Simulation summary

TiNi5 (space group C2/m, no. 12) | PET-OMat-S (machine-learned potential) | conventional cell volume (12 atoms) 136.9 Å³
MgAl3 (space group Cmmm) | PBE+D4 | conventional cell volume (8 atoms) 138.6 Å³
Mn2FeNi2 (space group C2/m) | PBEsol | conventional cell volume 105.6 Å³ | number of formula units Z 2
BiSe2 (space group C2/m, no. 12) | r2SCAN+rVV10 | conventional cell volume (Z = 4) 352.8 Å³
CdIn4P4Se (space group R3m) | PBEsol | conventional cell volume (hexagonal axes, 30 atoms) 776.8 Å³
NdIr2 (space group Fd-3m, no. 227) | r²SCAN | conventional cell volume (Z = 8) 447.4 Å³
GaAlBi2 (space group P-4m2, no. 115) | r²SCAN | conventional cell volume 128.6 Å³ | number of formula units Z 1
Cs2SrRuO6 (space group Fm-3m, no. 225) | PET-OMat-S (machine-learned potential) | conventional cell volume 691.9 Å³ | number of atoms in the cell 40
Al4BPAs4 (space group Imm2, no. 44) | PBEsol | conventional cell volume (Z = 2) 408.4 Å³
Ca2ZnN2 (space group I4/mmm) | PBEsol | conventional cell volume (10 atoms) 157.1 Å³
CaNi2SiAs (space group I4mm, no. 107) | r²SCAN | conventional cell volume 155.8 Å³ | number of atoms in the cell 10
Hf12TlGe4C6Bi (space group P-6, no. 174) | r²SCAN | conventional cell volume 396.2 Å³ | number of formula units Z 1